BaZrV2O8 in P-3m1 / PBEsol+U / volume of the unit cell (12 atoms) 197.7 Å³ / volume per atom 16.48 Å³
Zr6PdSb2 in P-62m / DFT (r2SCAN) / unit cell volume 197.8 Å³ / number of atoms in the cell 9
Bi2SnS5 in Pnma / r2SCAN+rVV10 / volume of the conventional unit cell (32 atoms) 785.0 Å³
Sc4P3Se in Pm-3m / DFT (r2SCAN) / conventional cell volume 152.7 Å³ / number of atoms in the cell 8 / volume per atom 19.09 Å³
Mg2GaWO(OH)5Se2 in Pm / r2SCAN+rVV10 / cell volume V (34 atoms) 363.1 Å³ / volume per atom 10.68 Å³
Au2Sn in Fm-3m / AM05 / conventional cell volume 260.2 Å³ / number of atoms in the cell 12 / volume per atom 21.68 Å³
EuCo4Sn6 in I-42m / PBE+U / conventional cell volume (22 atoms) 432.5 Å³
NaO in P-6m2 / DFT (r2SCAN) / volume of the conventional unit cell (4 atoms) 49.67 Å³
Ga3AsS3 in Pc / r2SCAN+rVV10 / cell volume 310.0 Å³ / number of atoms in the cell 14
Li3V4O8 in C2/m / r2SCAN+U / conventional cell volume 285.3 Å³ / number of formula units Z 2
La5Pb3C in P63/mcm / PET-OMat-S (machine-learned potential) / unit-cell volume (18 atoms) 563.5 Å³
Ga2PAs in P3m1 / DFT-PBEsol / unit-cell volume 85.31 Å³ / number of formula units Z 1